According to DFT-r2SCAN, MoPt₄W (Pmmn, No. 59) has an E_form of -0.37 eV atom⁻¹. According to DFT-r2SCAN, NdZn₂ (Imma, No. 74) has an E_form of -0.41 eV atom⁻¹. At the r2SCAN+rVV10 level, Ni3Zn3Ga2 (Pmmm) shows an E_form of -0.23 eV atom⁻¹. At the r2SCAN+rVV10 level, Br₅ClHfIn₂ (I4mm, No. 107) shows an E_form of -1.31 eV atom⁻¹. According to DFT-r2SCAN, BiCa₂Pt₄Sn₃ (P4̄m2, No. 115) has an E_form of -0.71 eV atom⁻¹. At the DFT-r2SCAN level, Rh₅SbY₂Zn₂ (P4/mbm, No. 127) shows an E_form of -0.72 eV atom⁻¹. In the lab, RbF (Fm-3m) shows a formation enthalpy of -553.4 kJ/mol (298 K). According to DFT-r2SCAN, rubidium fluoride (RbF) (P6₃/mmc, No. 194) (without spin polarization) has an E_form of -2.86 eV atom⁻¹. At the DFT-HSE06 level, C₃W₂Zr₂ (R3̄m, No. 166) shows an E_form of -0.56 eV atom⁻¹. According to r2SCAN+rVV10, Sc4Ni2Rh2SnTe3 (Cmm2) has an E_form of -1.01 eV atom⁻¹. At the DFT-r2SCAN level, AuCuO₃Si (Cm, No. 8) (without spin polarization) shows an E_form of -1.43 eV atom⁻¹. At the HSE06+D3(BJ) level, Br₃HgLi (C2/m, No. 12) shows an E_form of -1.15 eV atom⁻¹. At the PET-MAD-S 1.6 (machine-learned potential) level, BaPb₄Te₅ (Immm, No. 71) shows an E_form of -0.83 eV atom⁻¹. At the DFT-PBEsol level, GeO₄SiV₂ (R3̄m, No. 166) (2/2 superlattice) (remark: doubtful: it relaxed to a cell whose proportions differ from the given one's by over 8%) shows an E_form of -1.77 eV atom⁻¹. At the PET-OMat-S (machine-learned potential) level, Au₂In₆Pd₃Pt (Immm, No. 71) shows an E_form of -0.35 eV atom⁻¹. According to DFT-HSE06, TiPdNiSi (F-43m) (remark: doubtful: it includes the strain energy of another functional's geometry) has an E_form of -0.66 eV atom⁻¹. At the r2SCAN+U level, LiCoAsO4 (P21/m) shows an E_form of -1.71 eV atom⁻¹. At the DFT-PBEsol level, BaMo₂O₈Pb (I4̄, No. 82) shows an E_form of -2.26 eV atom⁻¹. According to r2SCAN+rVV10, YMgGa (P-62m) has an E_form of -0.58 eV atom⁻¹. According to DFT-PBEsol, BiCu₃ (Pmmn, No. 59) has an E_form of 0.14 eV atom⁻¹. According to DFT-HSE06, LuPrSe₃ (Cmcm, No. 63) has an E_form of -2.11 eV atom⁻¹. At the DFT-r2SCAN level, F₅GaTl₂ (Cmcm, No. 63) shows an E_form of -2.46 eV atom⁻¹. At the DFT-r2SCAN level, Pd5Bi2 (I-42d) shows an E_form of -0.04 eV atom⁻¹. At the r2SCAN+rVV10 level, C13H10CrO5S (P-1) shows an E_form of -0.27 eV atom⁻¹. According to DFT-r2SCAN, WRuP (Pnma) has an E_form of -0.36 eV atom⁻¹.